Compound; Space group; Functional; Net magnetic moment [μB per formula unit]
lutetium monotelluride; P6_3/mmc; r²SCAN+rVV10; 0.00
KPd2S3; R-3m; HSE; 0.00
AgF6Hg2Sb; R-3; r²SCAN+rVV10; 0.00
BeSe2Zn; Pca2_1; r²SCAN+rVV10; 0.00
In3Na3O8Tc; R-3m; r²SCAN; 0.00
CdI2-type titanium(II) chloride; -; r²SCAN+rVV10; 0.00
NiO6SiTe; P312; r²SCAN+U; 0.00
Ca11Si4O19; Cm; r²SCAN; 0.00